Cs2NaInF6 [Fm-3m] / r2SCAN / largest acousto-optic figure of merit for longitudinal sound 2.14 10⁻¹⁵ s³/kg / largest Brillouin figure n⁷p²/ρv 43.5 10⁻⁹ m² s/kg / change of the mean refractive index with pressure 8.61 10⁻³ per GPa / largest stress-optic coefficient 0.86 per TPa
In₆O₁₂W [R3̄, #148] / r²SCAN+rVV10 / largest acousto-optic figure of merit for longitudinal sound 1.15 10⁻¹⁵ s³/kg / largest Brillouin figure n⁷p²/ρv 71.7 10⁻⁹ m² s/kg / change of the mean refractive index with pressure -2.47 10⁻³ per GPa / largest stress-optic coefficient 5.94 per TPa